DFT results

At the PBEsol+DMFT level, orthorhombic Nb7In (space group #65) (P = 3 GPa) shows a Sommerfeld constant of 14.960 mJ/(mol K²).

At the PBEsol+DMFT level, tetragonal LaCoSi3 (space group #107) shows a Sommerfeld constant of 4.930 mJ/(mol K²).

At the PBEsol+DMFT level, HfZrVSe6 (space group R3) shows a Sommerfeld constant of 46.521 mJ/(mol K²).

At the PBEsol+DMFT level, the (11-20) face of trigonal Rh2CoAl (space group #156) (6.7 Å thin film) shows a Sommerfeld constant of 36.892 mJ/(mol K²).

According to PBEsol+DMFT, monoclinic Ru2Ni3 (space group #12) has a Sommerfeld constant of 28.405 mJ/(mol K²).

At the PBEsol+DMFT level, the (010) face of orthorhombic RhCoCuAl3 (space group #38) (4.1 Å thin film) shows a Sommerfeld constant of 11.328 mJ/(mol K²).

At the PBEsol+DMFT level, Co4Rh (space group I4/m) shows a Sommerfeld constant of 65.70 mJ/(mol K²).

At the PBEsol+DMFT level, CoTi2S4 (space group C2/m) (at 6 GPa) shows a Sommerfeld constant of 18.480 mJ/(mol K²).

According to PBEsol+DMFT, tetragonal Sr2TiNbO6 (space group #87) (under uniaxial strain of +1% in the [110] direction) has a Sommerfeld constant of 7.87 mJ/(mol K²).

At the PBEsol+DMFT level, the (110) face of tetragonal Ti2CoZn (space group #123) (10.6 Å thin film) shows a Sommerfeld constant of 18.980 mJ/(mol K²).

According to PBEsol+DMFT, MgTi2O4 (space group Fd-3m) (+3% biaxial strain in the (110) plane, other dimensions held) has a Sommerfeld constant of 27.370 mJ/(mol K²).

At the PBEsol+DMFT level, the (100) face of orthorhombic CoPTe (space group #31) (7.2 Å thin film) shows a Sommerfeld constant of 4.704 mJ/(mol K²).

According to PBEsol+DMFT, Ni3Mg (space group I4/mmm) (on the lattice of Pd3Mg) has a Sommerfeld constant of 64.48 mJ/(mol K²).

At the PBEsol+DMFT level, MgSc7Rh2Ag6 (space group I4mm) shows a Sommerfeld constant of 27.74 mJ/(mol K²).

According to PBEsol+DMFT, orthorhombic LiMoPO (space group #51) has a Sommerfeld constant of 12.372 mJ/(mol K²).

At the PBEsol+DMFT level, orthorhombic TiVO4 (space group #31) (lattice parameters set to VWO4 values) shows a Sommerfeld constant of 30.492 mJ/(mol K²).

At the PBEsol+DMFT level, Ti3AlC (space group Pm-3m) shows a Sommerfeld constant of 7.670 mJ/(mol K²).

According to PBEsol+DMFT, the (100) surface of CaRhGeSi2 (space group I4mm) (4.2 Å film) has a Sommerfeld constant of 7.045 mJ/(mol K²).

At the PBEsol+DMFT level, D019 Fe3Sn (space group P63/mmc) shows a Sommerfeld constant of 187.36 mJ/(mol K²).

At the PBEsol+DMFT level, cubic ordered Cs0.5Rb0.5VP2 (space group #216) shows a Sommerfeld constant of 4.212 mJ/(mol K²).

At the PBEsol+DMFT level, rhombohedral Ta2CoAl3 (space group #166) shows a Sommerfeld constant of 12.918 mJ/(mol K²).

According to PBEsol+DMFT, ThCr2Si2-type SrCo2Si2 (space group I4/mmm) has a Sommerfeld constant of 5.620 mJ/(mol K²).

At the PBEsol+DMFT level, monoclinic Zr4HfMoN6 (space group #12) shows a Sommerfeld constant of 11.39 mJ/(mol K²).

According to PBEsol+DMFT, tetragonal PtPd3Ni4 (space group #139) has a Sommerfeld constant of 93.44 mJ/(mol K²).